r²SCAN predicts that Cd5TeS4 [I-4m2, No. 119] has a volume of the unit cell of 543.0 Å³ and a number of formula units Z of 2.
r2SCAN+rVV10 gives KAgYCl6 [C2, No. 5] a volume of the unit cell (Z = 2) of 526.7 Å³.
r2SCANh gives Cr2SiO4 [Fddd, No. 70] a unit cell volume of 610.4 Å³ and a number of atoms in the cell of 56.
PBEsol predicts that ZrTi3N4 [I4/mmm, No. 139] has a conventional cell volume of 160.1 Å³ and a number of formula units Z of 2.
MACE-MPA-0 (machine-learned potential) predicts that Ag6InSn [P4/mmm] has a volume of the unit cell (Z = 1) of 154.2 Å³.
HSE06 gives V2SiO5 [P-1, No. 2] a unit cell volume of 332.5 Å³ and a number of atoms in the cell of 32.
PET-MAD-S 1.6 (machine-learned potential) gives Cu8Ge [I4/mmm, No. 139] a cell volume V (Z = 2) of 213.5 Å³.
r²SCAN predicts that Li2ThN2 [P-3m1] has a volume of the conventional unit cell (Z = 1) of 65.00 Å³.
PET-OMAD-S (machine-learned potential) predicts that AlBP2 [P-4m2, No. 115] has a conventional cell volume of 62.69 Å³ and a number of formula units Z of 1.
PBE gives half-Heusler TaRuSb a unit-cell volume of 236.2 Å³ and a number of formula units Z of 4.
PBEsol gives Ga2Sc3N5 [R3m, No. 160] a unit-cell volume (hexagonal axes) of 392.2 Å³, a number of formula units Z of 3 and a volume per atom of 13.07 Å³.
HSE06 gives CsSrCO3F [P-6m2, No. 187] a cell volume of 125.0 Å³ and a number of formula units Z of 1.
r²SCAN predicts that CoSbTe [Pmn2_1, No. 31] has a cell volume V (Z = 2) of 125.5 Å³.
MACE-MPA-0+D3(BJ) (machine-learned potential) predicts that In2GeSnO7 [Cm, No. 8] has a cell volume V of 308.0 Å³, a number of atoms in the cell of 22 and a volume per atom of 14.00 Å³.
r²SCAN predicts that BaVS3 [Cmc21] has a volume of the unit cell (20 atoms) of 466.8 Å³ and a volume per atom of 23.34 Å³.
PET-MAD-S 1.6+D3(BJ) (machine-learned potential) predicts that In2GaAlSb4 [Cm, No. 8] has a conventional cell volume of 502.9 Å³ and a number of formula units Z of 2.